Computed values

formula  symmetry  case  method  result
PdBaSi<sub>2</sub>(001) slab  Pmmn  Ba termination above 2 Si  r2SCAN  surface energy 0.6 J/m²
LiRbGeF<sub>6</sub>  P312  -  r2SCAN  lowest optical phonon at the zone centre (negative if imaginary) 66.17 cm⁻¹; mean electronic relative permittivity 1.866; long-wavelength refractive index (mean over directions) 1.366; birefringence (extraordinary less ordinary index) -0.003
Rh<sub>4</sub>Cr<sub>3</sub>Ge  I4/mmm  -  r2SCAN  log moment slope with log volume 1.04; hydrostatic bulk modulus 197 GPa
Mo<sub>3</sub>TiSe<sub>2</sub>Te<sub>6</sub>  P3m1  -  vdW-DF2  density of states within about 0.4 eV of the Fermi level 0.345 states/eV per atom